DFT results

CsRbPdTeO5 (space group P21/m) by r2SCAN → unit-cell volume (36 atoms) 607.7 Å³